Calculated properties

[r2SCAN+U] NiReF6 (space group R-3): convex hull distance ΔE_hull = 0.0 meV per atom, ρ_calc = 5.94 g/cm3, formation energy per atom including spin-orbit coupling = -2.323 eV per atom
[r2SCAN+U] perovskite CdVO3 (space group Pnma): convex hull distance ΔE_hull = 45 meV per atom, ρ_calc = 6.58 g/cm3
[r²SCAN] LiScNiSn (space group F-43m, No. 216): convex hull distance ΔE_hull = 0.0 meV per atom, E_coh = 4.01 eV per atom, ρ_calc = 6.12 g/cm3, formation energy per atom including spin-orbit coupling = -0.626 eV per atom
[r²SCAN] Rb3TlBe2F8 (space group P-3m1): convex hull distance ΔE_hull = 45 meV per atom, E_coh = 4.45 eV per atom, ρ_calc = 4.22 g/cm3, formation energy per atom including spin-orbit coupling = -3.084 eV per atom